Computed values

Compound, Space group, Case, Method, Remark, Total spin moment for q = -4 [μB]
wurtzite ZnO, P63mc, vacancy of Zn next to a vacancy of Zn, HSE, v_Zn–v_Zn(-4) may not be converged, 0